Computed values

crystal & symmetry & case & method & remark & formation energy (EF = Eg/2) [eV] \\
\hline
ZnRb2H4 & Pnma & H interstitial (H_i), μi fixed by the host's decomposition phases & r2SCAN with HSE06 band edges & further charges may be stable & 1.54 \\
n = 2 Ruddlesden–Popper Ti2Sr3O7 & - & Pm on the Sr site (PmSr), 4e site at (0, 0, 0.18), most favorable growth conditions for the defect & r2SCAN with HSE06 band edges & Its formation energy is below zero at every Fermi level, so either the crystal takes up this defect in bulk, or a competing phase that would limit it isn't listed & -2.09 \\
tetragonal lithium metaborate & - & Li vacancy (VLi), growth conditions giving the lowest defect formation energy & r2SCAN with HSE06 band edges & - & -1.13 \\
potassium lead sulfate & R-3m & F on the O site (FO), 6c position, (x, y, z) = (0, 0, 0.33), growth chemical potentials minimizing the defect's E_form & r2SCAN with HSE06 band edges & - & 1.18 \\
1T-zirconium diselenide & P-3m1 & F on the Se site (FSe), growth conditions giving the lowest defect formation energy & r2SCAN+rVV10 with HSE06 band edges & further charges may be stable & 0.58 \\
In2Ge2O7 & Fd-3m & In vacancy, in the growth that favours it most & r2SCAN with HSE06 band edges & - & 4.64 \\
NaLuS2 & R-3m & Na on Lu's site, in the growth that favours it most & r2SCAN with HSE06 band edges & further charges may be stable & -0.17 \\
ScBa2O3F & I4mm & Ba vacancy (VBa), Wyck. 2a, frac. coords. 0 0 0, most defect-favoring growth limit & r2SCAN with HSE06 band edges & - & 0.32 \\
TiTlLi3S4 & P-43m & Co on the Li site (CoLi), growth conditions giving the lowest defect formation energy & r2SCAN+rVV10 with HSE06 band edges & further charges may be stable & 0.36 \\
Zr2Pt2GaBi & I-42d & Sn on Bi's site, in the growth that favours it most & r2SCAN with HSE06 band edges & - & 0.03 \\
barium antimonate & P-31m & F on the O site (FO), growth conditions giving the lowest defect formation energy & r2SCAN with HSE06 band edges & - & 0.01 \\
BiInSe3 & Cmc21 & Se vacancy, site 4a at 0 0.08 0.34, in the growth that favours it most & r2SCAN+rVV10 with HSE06 band edges & further charges may be stable & 1.03 \\